Within DFT (PBE), Ti2GeO6 (C222) is found to have a unit cell volume of 346.2 Å³ and a number of atoms in the cell of 18.

TaLi₇O₆ (R3) was studied in hybrid DFT (HSE06), where its unit cell volume (hexagonal axes, Z = 3) equals 383.5 Å³.

Within DFT (PBE), tantalum digermanide (P6₂22) is found to have a unit cell volume of 148.9 Å³, a number of atoms in the cell of 9 and a volume per atom of 16.55 Å³.

KPbLaCl6 (P42nm) was studied in r²SCAN+rVV10, where its unit cell volume (Z = 2) equals 610.4 Å³ and its volume per atom equals 33.91 Å³.

Within DFT (r2SCAN), rhodium germanide (F4̄3m) is found to have a unit cell volume (8 atoms) of 161.8 Å³ and a volume per atom of 20.22 Å³.

PtSe (R3̄m) was studied in rev-vdW-DF2, where its unit cell volume (hexagonal axes) equals 238.3 Å³ and its number of formula units Z equals 6.

Ge₃SiO₈ (Immm) was studied in PET-OMat-S+D3(BJ) (machine-learned potential), where its unit cell volume equals 219.7 Å³ and its number of atoms in the cell equals 24.

BaCaMg2In2 (P-3m1) was studied in hybrid DFT (HSE06), where its unit cell volume (6 atoms) equals 188.4 Å³.